First-principles data

| formula | space group | system | functional | ⟨δ⟩ relative to CaSnO₃ or SnO₂ [mm/s] |
|---|---|---|---|---|
| La₃Ag₂Sn₄ | C2/m | 119Sn Mössbauer spectroscopy | r2SCAN | 1.83 |
| CoAu2Sn4 | C2/m | 119Sn Mössbauer spectrum | r2SCAN | 2.16 |
| MnPd₁₅Sn₄ | P4/mmm | 119Sn Mössbauer spectroscopy | r2SCAN | 1.69 |
| La₃Mg₂Sn₄ | C2/m | 119Sn Mössbauer spectroscopy | r2SCAN | 1.92 |
| Mg₄Pt₅Sn₆ | R3m | 119Sn Mössbauer spectroscopy | r2SCAN | 1.79 |